Computed values

## PtPd$_{8}$Sn$_{2}$(001) surface (Immm), film 11.8 angstroms in thickness
DFT-LDA results
electronic density of states near the Fermi level (within about 0.2 eV): 0.606 states/eV per atom

## CaPtSiGe$_{2}$ (I4mm), (110) in-plane biaxial strain of +1.2%
SCAN results
electronic density of states near the Fermi level (within about 0.2 eV): 0.295 states/eV per atom
strain energy: 2.254 meV/atom
average in-plane normal stress (+ tensile, − compressive): 1.703 GPa

## La$_{2}$PdAl$_{6}$(10$\bar{1}$0) surface (P$\bar{3}$m1), film 5.2 angstroms in thickness
HSE06 hybrid DFT results
remark: doubtful
electronic density of states near the Fermi level (within about 0.2 eV): 0.372 states/eV per atom

## LiZn2GaAl (I-4m2)
r2SCAN meta-GGA results
electronic density of states near the Fermi level (within about 0.2 eV): 0.363 states/eV per atom

## Sc$_{2}$Cd (P6$_{3}$/mmc)
r2SCAN meta-GGA results
electronic density of states near the Fermi level (within about 0.2 eV): 0.547 states/eV per atom

## YTiPt6 (P4/mmm)
DFT-LDA results
electronic density of states near the Fermi level (within about 0.2 eV): 0.492 states/eV per atom

## TiIr (Cmmm), (001) in-plane biaxial strain of -1.5%
MS2 results
electronic density of states near the Fermi level (within about 0.2 eV): 0.660 states/eV per atom
average Fermi velocity: 3.721 10⁵ m/s

## RuRhZnSn (F$\bar{4}$3m)
HISS+SOC results
electronic density of states near the Fermi level (within about 0.2 eV): 0.214 states/eV per atom
average Fermi velocity: 10.38 10⁵ m/s

## CdAg2VS4 (I-4)
DFT (PBEsol) results
electronic density of states near the Fermi level (within about 0.2 eV): 0.351 states/eV per atom
near-E$_{F}$ spin polarization: 99.12 %
maximum site-projected spin moment: 0.919 Bohr magnetons

## ZrRuCoP$_{2}$ (I$\bar{4}$m2)
AM05 results
electronic density of states near the Fermi level (within about 0.2 eV): 0.430 states/eV per atom

## LaIrSb (I4$_{1}$md)
r2SCAN+rVV10+SOC results
electronic density of states near the Fermi level (within about 0.2 eV): 0.455 states/eV per atom

## Cs2NbI6 (Fm-3m)
r2SCAN meta-GGA results
remark: doubtful: a missing or small moment may come from starting with too little spin, or none
electronic density of states near the Fermi level (within about 0.2 eV): 1.157 states/eV per atom

## SrAg$_{2}$Ge$_{2}$ (I4/mmm), at the lattice parameters of SrNi$_{2}$Ge$_{2}$
HSE06 hybrid DFT results
electronic density of states near the Fermi level (within about 0.2 eV): 0.231 states/eV per atom

## CuZnAs (P6$_{3}$mc), (11$\bar{2}$0) biaxial strain, ε$_{∥}$ = -4.5%, ε$_{⊥}$ = 0
r2SCAN meta-GGA results
electronic density of states near the Fermi level (within about 0.2 eV): 0.055 states/eV per atom
strain energy: 46.04 meV/atom
average in-plane normal stress (+ tensile, − compressive): -10.01 GPa

## MgPdAuZn(110) surface (F$\bar{4}$3m), film 13.3 angstroms in thickness
r2SCAN meta-GGA results
electronic density of states near the Fermi level (within about 0.2 eV): 0.382 states/eV per atom

## CrPt$_{3}$ (Pm$\bar{3}$m), at the lattice parameters of CrAu$_{3}$
WC results
electronic density of states near the Fermi level (within about 0.2 eV): 1.675 states/eV per atom
average Fermi velocity: 2.588 10⁵ m/s
near-E$_{F}$ spin polarization: 52.13 %
maximum site-projected spin moment: 3.199 Bohr magnetons
measured: unstrained CrPt3 (Pm-3m): ordered moment = 2.22 μB (for Cr, 300 K, ordered alloy)

## FeSi2 (Fm-3m)
AM05 results
electronic density of states near the Fermi level (within about 0.2 eV): 0.854 states/eV per atom
average Fermi velocity: 4.162 10⁵ m/s

## Y$_{2}$Pd$_{2}$Au (P4/mbm)
HSE06 hybrid DFT results
remark: doubtful
electronic density of states near the Fermi level (within about 0.2 eV): 0.371 states/eV per atom

## NbAg$_{5}$ (P4/mmm), at the lattice parameters of ZrAg$_{5}$
DFT (PBEsol) results
electronic density of states near the Fermi level (within about 0.2 eV): 0.536 states/eV per atom

## ordered Ta$_{0.5}$Nb$_{0.5}$W(110) surface (P4/mmm), film 9.1 angstroms in thickness
HSE06 hybrid DFT results
electronic density of states near the Fermi level (within about 0.2 eV): 0.666 states/eV per atom

## C15 ZrCo$_{2}$ (Fd$\bar{3}$m), +0.8% uniaxial strain parallel to [001]
HISS results
electronic density of states near the Fermi level (within about 0.2 eV): 0.640 states/eV per atom

## Cu$_{3}$Te$_{2}$ (P$\bar{3}$m1)
HISS results
electronic density of states near the Fermi level (within about 0.2 eV): 0.282 states/eV per atom

## Cu2Al3 (P-3m1), +1.6% biaxial strain in the (10-10) plane
DFT (PBEsol) results
electronic density of states near the Fermi level (within about 0.2 eV): 0.280 states/eV per atom
strain energy: 4.274 meV/atom
average in-plane normal stress (+ tensile, − compressive): 3.010 GPa

## TiIr$_{2}$B$_{4}$ (Immm)
DFT (PBEsol) results
electronic density of states near the Fermi level (within about 0.2 eV): 0.328 states/eV per atom

## Au$_{5}$Zn$_{4}$Ge(110) surface (P4/mmm), film 4.5 angstroms in thickness
HSE06 hybrid DFT results
remark: doubtful
electronic density of states near the Fermi level (within about 0.2 eV): 0.251 states/eV per atom

## Nb$_{3}$CrAl$_{2}$Si$_{2}$ (P3m1)
r2SCAN meta-GGA results
electronic density of states near the Fermi level (within about 0.2 eV): 0.599 states/eV per atom
Hill-averaged shear modulus G$_{H}$: 59.47 GPa
Young's modulus E in the Hill approximation: 155.8 GPa
elastic stiffness coefficient c$_{11}$: 172.9 GPa
elastic stiffness coefficient c$_{12}$: 99.55 GPa
elastic stiffness coefficient c$_{13}$: 125.3 GPa

## Lu$_{4}$SnC$_{2}$Sb (P$\bar{6}$m2)
BEEF-vdW results
electronic density of states near the Fermi level (within about 0.2 eV): 0.324 states/eV per atom

## Nb$_{5}$Pd (Cmmm), (010) in-plane biaxial strain of +1%
optPBE-vdW results
electronic density of states near the Fermi level (within about 0.2 eV): 0.906 states/eV per atom
strain energy: 2.236 meV/atom
average in-plane normal stress (+ tensile, − compressive): 2.414 GPa

## Co$_{3}$GaGe$_{2}$ (P6/mmm)
HSE06 hybrid DFT results
electronic density of states near the Fermi level (within about 0.2 eV): 0.213 states/eV per atom
near-E$_{F}$ spin polarization: -20.47 %
maximum site-projected spin moment: 0.481 Bohr magnetons

## Cu$_{5}$Zn$_{4}$Pb (P4/mmm)
r2SCAN+SOC results
electronic density of states near the Fermi level (within about 0.2 eV): 0.266 states/eV per atom

## TaCo$_{2}$Cu (P4/mmm)
HSE06 hybrid DFT results
electronic density of states near the Fermi level (within about 0.2 eV): 0.143 states/eV per atom

## NbW$_{2}$Si$_{6}$ (C222)
HSE12s results
electronic density of states near the Fermi level (within about 0.2 eV): 0.199 states/eV per atom